DFT results

Crystal  Symmetry  Functional  Result
SrCu2Te2  P-3m1, trigonal  r2SCAN+rVV10  occupation n_3d per Cu atom 9.9; occupied Cu 3d band center relative to the valence band maximum -2.51 eV; occupation n_5s per Te atom 1.8; occupied Te 5s band center relative to the valence band maximum -11.93 eV; occupation n_5p per Te atom 5.1; occupied Te 5p band center relative to the valence band maximum -3.55 eV
Tl3AgMn2Cl8  P-3m1  r2SCAN+U+rVV10  occupation n_6s per Tl atom 2.0; occupied Tl 6s band center relative to the valence band maximum -3.98 eV; occupation n_6p per Tl atom 0.7; occupation n_4d per Ag atom 9.9; occupied Ag 4d band center relative to the valence band maximum -1.96 eV; occupation n_3d per Mn atom 5.2
RbLiTiS3  C2/c  r²SCAN  occupation n_4p per Rb atom 6.0; occupied Rb 4p band center relative to the valence band maximum -10.03 eV; occupation n_3d per Ti atom 2.6; occupation n_3p per S atom 4.9; occupied S 3p band center relative to the valence band maximum -1.92 eV
Ba3Rh2Bi4  C2/m, monoclinic  r2SCAN+rVV10  occupation n_5p per Ba atom 6.0; Ba 5p-band center vs. EF (occupied states) -14.00 eV; occupation n_4d per Rh atom 8.6; Rh 4d-band center vs. EF (occupied states) -2.17 eV; occupation n_6s per Bi atom 1.8; Bi 6s-band center vs. EF (occupied states) -10.93 eV
EuDyCuS3  Pnma, orthorhombic  r²SCAN  occupation n_5d per Eu atom 1.4; occupation n_4f per Eu atom 6.9; occupied Eu 4f band center relative to the valence band maximum -0.07 eV; occupation n_5d per Dy atom 2.0; occupation n_3d per Cu atom 9.7; occupied Cu 3d band center relative to the valence band maximum -3.24 eV
C4H4Br2O2  Pbca  r2SCAN+rVV10  occupation n_4p per Br atom 5.0; occupied Br 4p band center relative to the valence band maximum -1.86 eV
Sr2Cu3Sn5  Ibam, orthorhombic  r²SCAN  occupation n_3d per Cu atom 9.8; Cu 3d-band center vs. EF (occupied states) -3.26 eV; occupation n_5s per Sn atom 1.6; Sn 5s-band center vs. EF (occupied states) -7.42 eV; occupation n_5p per Sn atom 3.1; Sn 5p-band center vs. EF (occupied states) -2.94 eV
Ho6FeSb2  P-62m, hexagonal  r2SCAN+rVV10  occupation n_5d per Ho atom 2.2; Ho 5d-band center vs. EF (occupied states) -1.74 eV; occupation n_3d per Fe atom 6.7; Fe 3d-band center vs. EF (occupied states) -2.54 eV; occupation n_5s per Sb atom 1.5; Sb 5s-band center vs. EF (occupied states) -9.87 eV
La2Au2Zn3  C2/m, monoclinic  r²SCAN  occupation n_5d per La atom 2.6; La 5d-band center vs. EF (occupied states) -2.29 eV; occupation n_4f per La atom 0.2; La 4f-band center vs. EF (occupied states) -2.02 eV; occupation n_5d per Au atom 9.6; Au 5d-band center vs. EF (occupied states) -4.95 eV
Y2RuGaC  P4/mmm, tetragonal  r²SCAN  occupation n_4p per Ga atom 2.3; Ga 4p-band center vs. EF (occupied states) -2.07 eV; occupation n_2p per C atom 3.2; C 2p-band center vs. EF (occupied states) -3.74 eV
TiTaN2  P4/mmm  r²SCAN  occupation n_3d per Ti atom 2.6; Ti 3d-band center vs. EF (occupied states) -3.75 eV; occupation n_5d per Ta atom 3.2; Ta 5d-band center vs. EF (occupied states) -5.10 eV; occupation n_2p per N atom 4.2; N 2p-band center vs. EF (occupied states) -6.39 eV
RbCo2O4  Pmmn, orthorhombic  r2SCAN+U  occupation n_4p per Rb atom 6.0; occupied Rb 4p band center relative to the valence band maximum -9.93 eV; occupation n_3d per Co atom 7.0; occupied Co 3d band center relative to the valence band maximum -2.77 eV; occupation n_2p per O atom 5.0; occupied O 2p band center relative to the valence band maximum -3.13 eV
Sc2HfAl6  P6/mmm  r²SCAN  occupation n_3d per Sc atom 2.1; Sc 3d-band center vs. EF (occupied states) -1.89 eV; occupation n_5d per Hf atom 3.3; Hf 5d-band center vs. EF (occupied states) -2.52 eV; occupation n_3p per Al atom 2.3; Al 3p-band center vs. EF (occupied states) -3.52 eV
Nb7Ni6  R-3m  r²SCAN  occupation n_4d per Nb atom 4.3; Nb 4d-band center vs. EF (occupied states) -2.31 eV; occupation n_3d per Ni atom 8.7; Ni 3d-band center vs. EF (occupied states) -2.44 eV
Cs8Sb2S  Immm, orthorhombic  r2SCAN+rVV10  occupation n_3p per S atom 5.4; occupied S 3p band center relative to the valence band maximum -1.88 eV
InS  R3m, rhombohedral  r2SCAN+rVV10  occupation n_5s per In atom 1.1; occupied In 5s band center relative to the valence band maximum -5.70 eV; occupation n_5p per In atom 1.6; occupation n_3p per S atom 4.6; occupied S 3p band center relative to the valence band maximum -2.94 eV